Calculated properties

We ran r²SCAN+rVV10 on ordered ZnSe0.8S0.2 [I-4, no. 82] and found that its cell volume per atom is 22 Å^3/atom.